r2SCAN+U run on CuMgRhO4 [Imma] finished: DOS spin polarization at E_F = 100 %
r²SCAN run on ZnSO4 [Pnma], neutral S vacancy, S-rich finished: change in net magnetic moment = 0.0 Bohr magnetons
r²SCAN run on Mo15N16 [Cm] finished: formation energy from the elements = -0.50 eV per atom
r²SCAN run on Ba2Sr [I4/mmm] finished: ε″ (interband, 3 eV) = 2.6, ε″ (interband, 5 eV) = 1.3
GGA-PBEsol run on KAlTe2 [C2/c] (remark: without LO-TO splitting) finished: highest-frequency Γ mode without LO–TO splitting = 348 cm^-1
r2SCAN+rVV10 run on CsUZrTe5 [Pmma], (011) surface, ending in Te over U finished: half the trace of the surface stress tensor (tensile positive) = -0.1 N/m
r²SCAN run on SrRhCd2 [Cmcm] finished: formation energy from the elements = -0.36 eV per atom
HSE run on KPaSb2 [R-3m] finished: calculated smallest direct gap = 1.61 eV, calculated SOC-corrected band gap = 1.15 eV, calculated minimum direct band gap with spin-orbit coupling = 1.53 eV
r²SCAN run on Sr2PrSbO6 [P2_1/c], absolute temperature 600 K finished: median MFP of heat-carrying phonons = 9.3 nm, median group velocity of heat-carrying phonons = 2.8 km s⁻¹, median relaxation time τ of the heat carriers = 2.7 ps
r²SCAN run on LaPN2 [C2/c], absolute temperature 600 K finished: a-axis lattice thermal conductivity of a single 100 nm grain = 2.0 W/(m K), lattice thermal conductivity along the b axis within a single 100 nm grain = 1.6 W/(m K), lattice thermal conductivity along the c axis within a single 100 nm grain = 2.1 W/(m K)
r2SCAN+DMFT at 600 K with a fixed double counting run on Hf4MnSb2 [I4/mcm] finished: DMFT magnetic-ion character of the band-edge states (lesser of the two edge values, 0 if there is no gap or a broad band defines it) = 0.00 %
r²SCAN run on In3GaAs3Sb [Pm], under uniaxial strain of -0.75% in the [001] direction finished: lattice parameter a = 7.491 Å, b-axis lattice constant = 4.328 Å, lattice parameter c = 7.459 Å, calculated density = 5.528 g/cm3, mean nearest-neighbor separation = 2.585 Å, minimum distance from Sb to its nearest neighbors = 2.633 Å